DFT results

r²SCAN with HSE06 band edges gives N on O's site in BaZn(BO3)F in P-6 a unpaired electrons (charge +1) of 0.00, a unpaired electrons (charge 0) of 1 and a unpaired electrons (charge -1) of 0.00.
r²SCAN+rVV10 with HSE06 band edges predicts that the La2O2Se(0001) [P-3m1]/HfGeO4(001) [I41/a] interface has a valence offset (film less substrate) of 3.00 eV and a conduction offset (film less substrate) of 0.0227 eV.
DFT-PBEsol predicts that ordered Zr0.25Ti0.75Si in Cm (-1% strain applied along the [100] axis) has a density of states within about 0.2 eV of the Fermi level of 0.388 states/eV per atom, an energy relative to the unstrained cell of 0.815 meV/atom and a uniaxial stress, positive in tension of -1.656 GPa.
hybrid DFT (HSE06) predicts that Zr2B in R3m has a computed band gap of 0.00 eV.
r²SCAN with HSE06 band edges predicts that S on the Se site in Cu2ZnGeSe2S2 in Pmn21 (at the defect's most favorable μ limit) has a formation energy with Fermi level in mid gap of 0.01 eV.
DFT (r2SCAN) gives MnCr2S4 in C2/m (T/K = 600) a frequency below which heat is carried (50%) of 77 cm-1 and a frequency below which heat is carried (90%) of 189 cm-1.
DFT (r2SCAN) predicts that epsilon-Ag3Sn in Pmmn has a states at the Fermi level of 0.26 per eV per atom.
DFT (r2SCAN) gives orthorhombic perovskite CaZrS3 a rms displacement along one axis at 298 K (Ca) of 0.117 Å, a rms displacement along one axis at 298 K (Zr) of 0.089 Å and a rms displacement along one axis at 298 K (S) of 0.099 Å.